Formula & Space group & Case & Method & Result \\
\hline
Ti11Co2NiC11 & P4/mmm & double counting: fixed, bands: pbesol, kelvin: 600 & PBEsol+DMFT at 600 K with a fixed double counting, paramagnetic & paramagnet's gap by DMFT 0.0 eV; mass enhancement by DMFT 2.56; electronic heat capacity coefficient γ by DMFT, per formula unit 104.0 mJ/(mol K²); paramagnet's largest lasting local moment along one axis by DMFT 1.04 μB; largest instantaneous local moment along one axis by DMFT 1.63 μB \\
Sc2TiCoPd8 & P4/mmm & j: 0.5, double counting: fixed, bands: pbesol, kelvin: 600 & PBEsol+DMFT at 600 K with J = 0.5 eV and a fixed double counting, paramagnetic & paramagnet's gap by DMFT 0.0 eV \\
HMnTi & P4/mmm, #123 & double counting: fixed, bands: r2scan, kelvin: 600 & r2SCAN+DMFT at 600 K with a fixed double counting, paramagnetic & paramagnet's gap by DMFT 0.0 eV; largest instantaneous local moment along one axis by DMFT 2.53 μB \\